1. HgZnS2 (Pna2_1): r2SCAN+rVV10 bulk modulus 71 GPa